First-principles data

- VMo2Si2C5 (P3m1, No. 156): DFT-r2SCAN density ρ 5.175 g/cm3, average nearest-neighbour interatomic distance 1.924 Å, cell parameter a 3.117 Å, cell parameter along the c axis 13.69 Å, average V-site bond length (4 nearest neighbors) 1.940 Å
- BeHf4Zr2Cl12 (P-1, No. 2): r2SCAN+rVV10 density ρ 5.12 g/cm3, energy above the lowest-energy combination of other phases -32 meV per atom, cohesive energy 4.95 eV/atom